When an ErPdGa2(010) slab (Cmcm) is calculated with RPBE, the adsorption energy of C by RPBE is 2.30 eV.
When a LaPtAgPbSn(001) slab (P4/nmm) is calculated with RPBE (remark: relaxed again to a volume 8% larger than its try's), the adsorption energy of C by RPBE is 4.06 eV, the adsorption energy of CH3 by RPBE is 1.61 eV and the adsorption energy of C less that of CH3 by RPBE is 2.45 eV.
We ran RPBE on a Pt2GaSn2(0001) slab (P63/mmc) and found that its adsorption energy of C by RPBE is 4.48 eV, its adsorption energy of CH3 by RPBE is 0.77 eV and its adsorption energy of C less that of CH3 by RPBE is 3.70 eV.
When an orthorhombic Ni4B3(101) slab is calculated with RPBE, the adsorption energy of C by RPBE is 1.51 eV, the adsorption energy of O by RPBE is -0.61 eV and the adsorption energy of C less that of O by RPBE is 2.12 eV.
When a Sm2NiSb4(001) slab (P-4m2) is calculated with RPBE, the adsorption energy of C by RPBE is 3.41 eV, the adsorption energy of CH3 by RPBE is 0.88 eV and the adsorption energy of C less that of CH3 by RPBE is 2.53 eV.
We ran RPBE on a CsCl-type MgPd(110) slab (Pm-3m) and found that its adsorption energy of C by RPBE is 3.58 eV, its adsorption energy of O by RPBE is -0.03 eV and its adsorption energy of C less that of O by RPBE is 3.61 eV.